Computed values

Task: estimate the r²SCAN+rVV10 result for monoclinic HgIn$_{4}$Te$_{2}$Se in Cm.
Answer: unit cell volume 537.8 Å³, number of formula units Z 2 and volume per atom 33.61 Å³

Task: estimate the PBEsol result for monoclinic CdHg$_{2}$ZnTe$_{2}$S$_{2}$ in Cm.
Answer: cell volume V 444.7 Å³, number of formula units Z 2 and volume per atom 27.79 Å³

Task: estimate the SevenNet-l3i5 (machine-learned potential) result for monoclinic HgTlInPbBr$_{4}$ in Cm (remark: doubtful: it relaxed to a cell whose proportions differ from the given one's by over 8%).
Answer: cell volume V (Z = 2) 631.7 Å³

Task: estimate the r²SCAN+rVV10 result for trigonal CrGe$_{3}$Te$_{5}$ in P3m1.
Answer: unit cell volume (Z = 1) 243.7 Å³ and volume per atom 27.08 Å³

Task: estimate the r²SCAN+rVV10 result for tetragonal Li$_{2}$BaSiSe$_{4}$ in I$\bar{4}$2m.
Answer: unit cell volume 397.4 Å³ and number of formula units Z 2

Q: What does r2SCAN give for tetragonal La$_{2}$ScAlO$_{6}$ in P4/mmm?
A: The volume of the conventional unit cell is 120.8 Å³ and the number of atoms in the cell is 10.

Task: estimate the PET-OMAD-S (machine-learned potential) result for monoclinic Cd$_{3}$InGa$_{2}$P$_{3}$Se$_{3}$ in Cm.
Answer: unit cell volume (24 atoms) 590.6 Å³

Q: What does GFN1-xTB (tight binding) give for monoclinic Ga$_{6}$P$_{2}$As$_{3}$Sb in Cm?
A: The conventional cell volume is 581.5 Å³, the number of formula units Z is 2 and the volume per atom is 24.23 Å³.

Q: What does PBEsol give for monoclinic Ba$_{2}$In$_{2}$O$_{5}$ in C2/m?
A: The cell volume V is 303.8 Å³, the number of formula units Z is 2 and the volume per atom is 16.88 Å³.

Task: estimate the r²SCAN+rVV10 result for chalcopyrite-type ZnGeP$_{2}$.
Answer: cell volume V 315.5 Å³ and number of formula units Z 4

Task: estimate the PBEsol result for trigonal In$_{5}$AlP$_{6}$ in P3m1.
Answer: unit cell volume (Z = 1) 294.1 Å³ and volume per atom 24.51 Å³

Q: What does PBEsol give for monoclinic HfTiO$_{4}$ in C2/m?
A: The unit cell volume is 314.7 Å³, the number of atoms in the cell is 24 and the volume per atom is 13.11 Å³.

Q: What does LAK give for NaBC in P-6m2?
A: The conventional cell volume is 28.27 Å³, the number of formula units Z is 1 and the volume per atom is 9.424 Å³.

Task: estimate the MACE-MPA-0 (machine-learned potential) result for Fe3CoB4 in Imm2.
Answer: cell volume V (Z = 2) 124.3 Å³

Q: What does r2SCAN give for L12 FePd3 in Pm-3m?
A: The cell volume is 57.92 Å³ and the number of atoms in the cell is 4.

Task: estimate the PBEsol result for monoclinic Zn$_{4}$TaNbN$_{6}$ in Cm.
Answer: volume of the conventional unit cell 297.8 Å³ and number of atoms in the cell 24

Q: What does MACE-MPA-0 (machine-learned potential) give for orthorhombic ScPt$_{2}$Cd in Fmmm?
A: The conventional cell volume (Z = 4) is 279.0 Å³.

Task: estimate the PET-MAD-S 1.6 (machine-learned potential) result for hexagonal Ti$_{2}$WC$_{2}$Si in P6$_{3}$mc.
Answer: unit cell volume 143.0 Å³ and number of formula units Z 2

Q: What does LDA give for cubic Cs$_{3}$Sb?
A: The unit cell volume is 686.6 Å³, the number of atoms in the cell is 16 and the volume per atom is 42.91 Å³.

Q: What does PBEsol give for rhombohedral NiPd in R$\bar{3}$m?
A: The conventional cell volume (hexagonal axes) is 76.28 Å³ and the number of formula units Z is 3.

Q: What does r²SCAN+rVV10 give for CaHf3TiSe8 in R-3m?
A: The unit cell volume (hexagonal axes, 39 atoms) is 985.5 Å³.

Task: estimate the r2SCAN result for hexagonal ScFe$_{3}$Si$_{2}$ in P6/mmm.
Answer: unit-cell volume (Z = 1) 80.58 Å³

Task: estimate the r²SCANh result for cubic Ca$_{2}$MgMoO$_{6}$ in Fm$\bar{3}$m.
Answer: unit cell volume (Z = 4) 465.8 Å³

Task: estimate the r²SCAN+U result for Sm7ScMo6O30 in R-3.
Answer: conventional cell volume (hexagonal axes, 132 atoms) 1634 Å³

Q: What does HSE06 give for tetragonal Li$_{2}$MgCdSb$_{2}$ in P$\bar{4}$m2?
A: The volume of the conventional unit cell (6 atoms) is 147.3 Å³.

Task: estimate the r2SCAN result for orthorhombic CaPt$_{5}$Si$_{3}$ in Cmcm.
Answer: unit cell volume (Z = 4) 617.0 Å³

Q: What does PBEsol give for HfSnO4 in Cmmm?
A: The unit cell volume is 148.4 Å³ and the number of formula units Z is 2.

Q: What does r2SCAN give for orthorhombic Ho$_{2}$ScRu$_{2}$Si$_{3}$ in Amm2?
A: The unit-cell volume is 303.0 Å³, the number of atoms in the cell is 16 and the volume per atom is 18.94 Å³.

Task: estimate the PBE result for AgLi2F3 in I4/mmm.
Answer: volume of the conventional unit cell 146.6 Å³ and number of atoms in the cell 12

Task: estimate the r2SCAN result for cubic LuNbCo$_{4}$ in F$\bar{4}$3m.
Answer: conventional cell volume 314.5 Å³, number of atoms in the cell 24 and volume per atom 13.11 Å³

Q: What does AM05 give for orthorhombic InGa$_{2}$Al$_{2}$As$_{5}$ in Imm2?
A: The conventional cell volume is 478.3 Å³ and the number of formula units Z is 2.

Task: estimate the LDA result for hexagonal TaC in P$\bar{6}$2m.
Answer: cell volume V 70.04 Å³, number of formula units Z 3 and volume per atom 11.67 Å³